Computed values

NbV$_{0.75}$P$_{0.25}$O$_{5}$ (Pnma), randomly substituted solid solution; r2SCAN; ΔE$_{f}$: -2.7 eV atom⁻¹
Ca$_{2}$Ge$_{3}$O$_{8}$ (C2/m), V$_{Ca}$, in the growth that favours it most; r2SCAN with HSE06 band edges (remark: further charges may be stable); ΔE$_{f}$(q = +1) with the Fermi energy at the VBM: 3.50 eV; ΔE$_{f}$(q = 0) with the Fermi energy at the VBM: 5.50 eV; ΔE$_{f}$(q = -1) with the Fermi energy at the VBM: 5.79 eV; ΔE$_{f}$(q = -2) with the Fermi energy at the VBM: 7.86 eV
Au$_{2}$InAsS$_{4}$ (P1), on the lattice of InAu2AsSe4; r2SCAN; frequency of the lowest Γ-point optical mode (negative values denote imaginary frequencies): 30.97 cm⁻¹; ⟨ε$_{∞}$⟩: 6.088; long-wavelength index of refraction (isotropic average): 2.467
NiLaCa$_{2}$Sr (P4/mmm), -2.25% biaxial strain in the (100) plane, other dimensions held; MS1; calculated electronic band gap: 0.0 eV
InCuF$_{5}$ (C2/c); r2SCAN; VB1–VB2 splitting in the spin channel of the VBM: 0.00 eV
GaSi$_{2}$ (C2/c); r2SCAN; ρ$_{calc}$: 3.46 g/cm3; energy relative to competing phases: 36 meV/atom; E$_{coh}$ per atom: 4.02 eV atom⁻¹; DOS(E$_{F}$): 0.10 per eV per atom
VMnGa2 (P4/mmm); r2SCAN; principal component of the electric field gradient at the vanadium site: 2.74 ×10²¹ V/m²; (V$_{xx}$ − V$_{yy}$)/V$_{zz}$ at the V site: 0.00; V quadrupolar coupling constant C$_{Q}$ (absolute value): 3.44 MHz; highest nuclear quadrupole resonance frequency of vanadium: 0.738 MHz; principal component of the electric field gradient at the manganese site: 5.82 ×10²¹ V/m²; (V$_{xx}$ − V$_{yy}$)/V$_{zz}$ at the Mn site: 0.00
SnSi$_{3}$ (P3m1), -0.75% biaxial strain in the (0001) plane; r2SCAN; unit-cell edge length a: 3.995 Å; c: 6.703 Å; ρ$_{calc}$: 3.637 g/cm3; mean nearest-neighbour distance: 2.414 Å; d$_{min}$(Sn–first shell): 2.518 Å; longest Sn bond length in the first coordination shell: 2.603 Å
Cu2PdO4 (P-1), at 600 K; r2SCAN; force from third-order IFCs as % of that from second-order IFCs at classical thermal displacements: 23; 4ph percentage of the scattering rate of heat-carrying modes: 11; 100 × κ$_{C}$/(κ$_{P}$ + κ$_{C}$): 5
Sb (0001) coating on VN (001); r2SCAN+rVV10; ideal work of separation (W$_{sep}$): 0.67 J m⁻²; metal–substrate work of adhesion W$_{a}$ (not exceeding 2σ_metal): 0.60 J m⁻²; θ$_{c}$: 0 deg; interfacial separation: 2.68 Å
CrZnF$_{5}$ (P2$_{1}$/c); r2SCAN+U; principal component of the electric field gradient at the zinc site: 6.33 ×10²¹ V/m²; (V$_{xx}$ − V$_{yy}$)/V$_{zz}$ at the Zn site: 0.96; Zn quadrupolar coupling constant C$_{Q}$ (absolute value): 18.7 MHz; highest nuclear quadrupole resonance frequency of zinc: 4.97 MHz; principal component of the electric field gradient at the chromium site: 2.73 ×10²¹ V/m²; (V$_{xx}$ − V$_{yy}$)/V$_{zz}$ at the Cr site: 0.31
rhombohedral SmSI (0001)/cubic Ge (110), lattice match 2; r2SCAN+rVV10 with HSE06 band edges (remark: 4f levels left out); valence band offset E$_{v}$(SmSI) − E$_{v}$(Ge): -2.15 eV; conduction band offset E$_{c}$(SmSI) − E$_{c}$(Ge): 0.357 eV
SnPb3C2Ge2 (Pmm2), +0.8% biaxial strain in the (001) plane; PBEsol; volume: 24 Å³ per atom
Cu2Al2Te3S (C2), at 300 K; r2SCAN+rVV10; frequency below which phonons contribute 50% of κ$_{L}$: 34 cm⁻¹; frequency below which phonons contribute 90% of κ$_{L}$: 64 cm⁻¹
Zr$_{2}$GeAs$_{3}$ (P-4m2); r2SCAN; ε″ (interband, 3 eV): 19; ε″ (interband, 5 eV): 15
SrB$_{12}$H$_{12}$ (P31c); r2SCAN; maximum longitudinal piezoelectric stress coefficient: 0.15 C/m2; highest longitudinal piezoelectric charge constant d: 7.6 pC/N; maximum shear piezoelectric coefficient d: 14.5 pC/N; hydrostatic piezoelectric strain coefficient (magnitude): 0.5 pC/N; maximum longitudinal piezoelectric voltage coefficient g$_{33}$*: 171 mV m/N; largest electromechanical coupling k_t²: 1.5 %
CsVF3 (Pm-3m); HSE06; largest sphere-integrated V moment magnitude: 2.33 Bohr magnetons
Mg2Al2S2Se3 (P-3m1), -4.5% uniaxial strain along [1-100]; PBEsol+D4+SOC; volume: 21 Å³ per atom
CH$_{2}$ClI (Pna2$_{1}$); r2SCAN+rVV10; m*$_{DOS}$ (electrons): 3.2 m_0; conduction band effective density of states N$_{c}$ at room temperature: 1.4e+20 cm⁻³; E$_{CB2}$ − E$_{CB1}$: 0.00 eV; hole eff. mass: 6.9 m_0; density of states effective mass of holes: 9.3 m_0; effective valence band density of states (300 K): 7.1e+20 cm⁻³
NaSr$_{2}$Ge$_{3}$O$_{9}$H (P-1); r2SCAN; shear modulus G: 31 GPa; Young's modulus E: 81 GPa
PtCo (Cm); r2SCAN; ρ$_{calc}$: 15.8 g/cm3 [lab value: PtCo (P4/mmm): density = 15.7 g/cm³ (permanent-magnet alloy, 76.7 wt% Pt)]
HfGa2 (Imma); r2SCAN; ε″ (interband, 3 eV): 22; ε″ (interband, 5 eV): 13
non-crystalline TaCoAlSi (atomic ratio Ta:Co:Al:Si = 61:22:9:8); r2SCAN (remark: a learned potential made the glass); volumetric mass density: 13.436 g/cm3; mean coordination: 12.417; average bond length: 2.833 Å; formation energy: -0.079 eV atom⁻¹
Hg$_{4}$BiS$_{2}$Cl$_{5}$ (P2$_{1}$); r2SCAN+rVV10; bulk modulus B$_{0}$: 24 GPa
Bi$_{5}$Ti$_{3}$K (P6/mmm); r2SCAN+rVV10; λ at the reflectance dip: 630 nm; reflectance at the dip: 34 %
MgZrRhAl (F-43m), at 600 K; r2SCAN; wavenumber below which modes carry 50% of the heat in a polycrystal with 100 nm grains: 84 cm⁻¹; wavenumber below which modes carry 90% of the heat in a polycrystal with 100 nm grains: 196 cm⁻¹
KAgHfTe2Se (P21/m), interstitial H, in the growth that favours it most; r2SCAN+rVV10 with HSE06 band edges; defect formation energy at mid-gap: 1.63 eV
RuTiHf$_{2}$ (P4/mmm); r2SCAN; intraband plasma frequency: 3.54 eV; rms band velocity at the Fermi level: 2.93 ×10⁵ m/s; ρλ: 13.1 ×10⁻¹⁶ Ω m²; ω$_{p}$,min: 2.89 eV; largest principal value of ω$_{p}$: 3.83 eV; resistivity–mean free path product along the best axis: 11.1 ×10⁻¹⁶ Ω m²
trigonal PtSe$_{2}$ (0001)/orthorhombic CaSc$_{2}$O$_{4}$ (001); r2SCAN+rVV10; smallest cross-interface atomic separation: 2.81 Å; potential step due to the interface dipole: 0.17 eV
In$_{3}$AgPd$_{2}$Y$_{3}$ (P-62m); r2SCAN; electrical resistivity along the a axis at room temperature: 54 μΩ cm; electrical resistivity along the c axis at room temperature: 21 μΩ cm
Sr$_{2}$SeO$_{5}$ (I4mm); r2SCAN; powder SHG coefficient: 0.59 pm/V; maximum SHG coefficient d for parallel pump and harmonic polarizations: 0.63 pm/V; Miller's delta: 0.062 pm/V
Co$_{4}$NbTa (P6$_{3}$mc), spins ferromagnetic; LDA; net magnetization: 0.0 μ_B/atom